{"formula": "orthorhombic Mo2CoNi", "sg": "Pmm2", "xc": "DFT (r2SCAN)", "quadrupole coupling size (Ni) [MHz]": 4.90, "highest NQR line (Ni) [MHz]": 2.62}
{"formula": "Na2BiF6", "sg": "P42/mnm", "xc": "DFT (r2SCAN)", "quadrupole coupling size (Bi) [MHz]": 101, "highest NQR line (Bi) [MHz]": 15.7}
{"formula": "hexagonal CePd2Ga3", "sg": "P6/mmm", "xc": "DFT (r2SCAN)", "quadrupole coupling size (Ga) [MHz]": 26.3, "highest NQR line (Ga) [MHz]": 13.3}
{"formula": "orthorhombic Rb2ZnSn", "sg": "Cmcm", "xc": "DFT (r2SCAN)", "quadrupole coupling size (Zn) [MHz]": 38.2, "highest NQR line (Zn) [MHz]": 11.3, "field gradient Vzz (Sn) [×10²¹ V/m²]": 1.51, "field gradient's asymmetry (Sn)": 0.47}